First-principles data

crystal; symmetry; system; experiment; functional; remark; result
ZnInGaO4; Cmcm; Mn on Zn's site; -; HSE06; -; "E(+2/+1) - E_VBM 0.11 eV; E_CBM - E(+2/+1) 2.63 eV; E(+1/0) - E_VBM 1.09 eV; E_CBM - E(+1/0) 1.65 eV"
LiPH2Se2; C2/m; (001) surface; -; r2SCAN; -; surface formation energy 0.05 J m-2
Bi2O3; Pnma; -; Bi2O3 (P21/c): formation enthalpy -573.9 kJ/mol; r2SCAN+rVV10; -; formation enthalpy -1.30 eV per atom
Y4BiPSe2; #10; -; -; r2SCAN+rVV10; -; "Y 4d partial density of states at the Fermi level per eV per Y atom 0.62; Bi 6s partial density of states at the Fermi level per eV per Bi atom 0.003; Bi 6p partial density of states at the Fermi level per eV per Bi atom 0.13; P 3p partial density of states at the Fermi level per eV per P atom 0.068; Se 4p partial density of states at the Fermi level per eV per Se atom 0.074"
silver manganese oxide AgMnO3; #204; -; -; r2SCAN+U; -; DOS(EF) 0.19 per eV per atom
Cu2RhSn; P4/mmm; -; -; r2SCAN; -; "Vzz(Sn) 8.85 ×10²¹ V/m²; quadrupole asymmetry parameter for tin 0.00"
monoclinic V2O5(001) grown on rhombohedral MgPSe3(0001); -; -; -; r2SCAN+rVV10; -; "work of separation 0.20 J m-2; minimum atom–atom distance between film and substrate 3.10 Å; interface dipole 0.96 eV"
intermetallic YPdSn; #189; -; -; r2SCAN; -; "Drude plasma frequency 3.02 eV; Fermi-surface rms average of vF 4.72 ×10⁵ m/s; interconnect figure of merit ρλ 26.1 ×10⁻¹⁶ Ω m²; smallest intraband plasma frequency 2.56 eV; largest principal plasma frequency 3.77 eV; product of resistivity and electron mean free path along the most favourable axis 16.3 ×10⁻¹⁶ Ω m²"
Mg3Rh4Bi; R-3m; -; -; r2SCAN; -; "CIELAB lightness 79; CIELAB red-green coordinate a* -3; color parameter b* 3; CIELAB chroma C* 4"
La2SiO5 (lanthanum oxyorthosilicate); #15; -; -; r2SCAN; -; "E above hull 23 meV atom⁻¹; E_coh 6.92 eV per atom; crystallographic density Dx 5.19 g/cm^3"
CuGaSeS; #9; -; -; HSE06; -; "avg. distance from Se to its 4 NNs 2.434 Å; avg. distance from S to its 4 NNs 2.311 Å"
Pm-3m ScPd3(110) on P213 ZrOS(110); -; -; -; r2SCAN+rVV10; this method failed a lab check: work of separation; work of separation 1.81 J m-2
IrCo11; P-62m; -; -; SevenNet-l3i5 (machine-learned potential); -; cell volume per atom 11.2 Å3/atom
cubic Co2MnSi(110) grown on L21 Co2MnAl(110); -; -; -; r2SCAN+rVV10; -; "minimum atom–atom distance between film and substrate 2.36 Å; ΔΦ (film relative to the substrate) -0.0481 eV"
SrAsSe2F; P4/nmm; -; -; r2SCAN+rVV10; has imaginary modes; "largest imaginary phonon frequency -201 cm-1; frequency of the highest phonon mode 401 cm-1; highest zone-center longitudinal optical phonon frequency 400 cm-1"
CuIn5Te8; P-42m; -; -; r2SCAN+rVV10; -; B0 31 GPa